Computed values

compound, space group, case, method, mean voltage of filling it with Li [V], capacity on filling it with Li [mAh/g]
triclinic FeCrVO7, "P1, no. 1", element: Li, r2SCAN+U, 3.75, 97